Simulation summary

Formula  Theory  Remark  Allen–Feldman thermal conductivity κ_AF at T = 600 K [W/(m K)]
a-Al0.59Ti0.29Zr0.12Ox  r2SCAN+rVV10  a learned potential made the glass; this method failed its lab check; its conductivities tend to be low  1.58